Simulation summary

## AgCuAl [P-3m1]
HSE06 results
unit cell volume: 88.53 Å³
number of formula units Z: 2
volume per atom: 14.75 Å³

## ScGaN₂ [Cm]
PBEsol results
volume of the conventional unit cell: 197.8 Å³
number of atoms in the cell: 16

## thallium chloride [Pnma]
r²SCAN+rVV10 results
unit cell volume: 236.2 Å³
number of formula units Z: 4
volume per atom: 29.53 Å³

## magnesium thiogallate [C2/c]
r²SCANh results
unit cell volume: 1761 Å³
number of atoms in the cell: 84

## chalcopyrite BeSnAs2 [I-42d]
HSE06+D3 results
unit cell volume: 338.6 Å³
number of formula units Z: 4

## LaPtPb₃ [I4mm]
r²SCAN results
unit cell volume: 287.1 Å³
number of formula units Z: 2
volume per atom: 28.71 Å³

## Al₄SbAs₃ [P4̄3m]
r²SCAN+rVV10 results
unit cell volume: 194.1 Å³
number of formula units Z: 1

## CoNiSe2 [P-3m1]
PBEsol results
cell volume V (Z = 1): 57.51 Å³
volume per atom: 14.38 Å³

## ZrTiSi₄ [Pm]
SevenNet-l3i5 (machine-learned potential) results
cell volume V: 93.14 Å³
number of formula units Z: 1

## Ti₃Ru₂Au [P4/mmm]
r²SCAN+SOC results
unit cell volume (6 atoms): 91.70 Å³

## U₂Re₃Si₅ [P4/mnc]
r²SCAN results
cell volume (Z = 4): 660.8 Å³

## Sc₂O₂Se [I4/mmm]
AM05 results
unit cell volume (10 atoms): 145.1 Å³

## B2 TiRu [Pm3̄m]
PBEsol results
conventional cell volume (Z = 1): 28.23 Å³

## InBN₂ [P6̄m2]
r²SCAN+rVV10 results
conventional cell volume: 60.09 Å³
number of atoms in the cell: 4

## Sc₂PbGe [Pm]
r²SCAN results
unit cell volume: 88.67 Å³
number of atoms in the cell: 4
volume per atom: 22.17 Å³

## Al2Ge3 [Fmmm]
r²SCAN results
volume of the conventional unit cell (Z = 4): 350.3 Å³
volume per atom: 17.52 Å³